ordered Mo0.5W0.5Se1.75S0.25 (No. 8), under uniaxial strain of -0.5% in the [001] direction / r2SCAN+D3(BJ) / longest W–neighbour distance in the first coordination sphere: 2.526 angstrom / average lateral strain: 0.097 %